DFT results

According to r2SCAN+rVV10, In$_2$S$_3$ (indium sulphide) [P6$_1$] has a total magnetic moment per formula unit of 0.00 μB. According to DFT (r2SCAN), Zr$_3$B$_2$N$_2$ [R$\bar{3}$m] has a total magnetic moment per formula unit of 0.00 μB. At the r2SCAN+rVV10 level, CdSn$_2$As$_2$ [R$\bar{3}$m] shows a total magnetic moment per formula unit of 0.00 μB. According to BLYP, Cr$_2$Co$_5$Ir [I4/mmm] (remark: another spin order may be lower) has a total magnetic moment per formula unit of 1.14 μB. At the DFT (r2SCAN) level, NbRh$_4$Te [I4/mmm] shows a total magnetic moment per formula unit of 0.00 μB. At the DFT (r2SCAN) level, Li$_3$LaPd$_2$ [P6/mmm] shows a total magnetic moment per formula unit of 0.00 μB. At the DFT (r2SCAN) level, TaSiO4 [C2] (remark: the magnetic order is undecided) shows a total magnetic moment per formula unit of 0.13 μB. At the r2SCANh level, InAlP$_2$ [Pmn2$_1$] shows a total magnetic moment per formula unit of 0.00 μB.